compound & symmetry & method & result \\
\hline
CdSO3-II & - & r2SCAN meta-GGA & mean Bader charge (Cd) 1.44 e; mean Bader charge (S) 2.60 e; mean Bader charge (O) -1.34 e \\
Mg3Ni4In & P4/mmm & r2SCAN meta-GGA & mean Bader charge (Mg) 1.57 e; mean Bader charge (Ni) -1.18 e; mean Bader charge (In) -0.01 e \\
MgMnRh2C & P4/mmm & r2SCAN meta-GGA & mean Bader charge (Mg) 1.60 e; mean Bader charge (Mn) 0.67 e; mean Bader charge (Rh) -0.60 e; mean Bader charge (C) -1.06 e \\
Ti2Ni2IrCuAl2 & P-4m2 & r2SCAN meta-GGA & mean Bader charge (Ti) 1.45 e; mean Bader charge (Ni) -1.13 e; mean Bader charge (Ir) -2.68 e; mean Bader charge (Cu) -1.33 e; mean Bader charge (Al) 1.69 e \\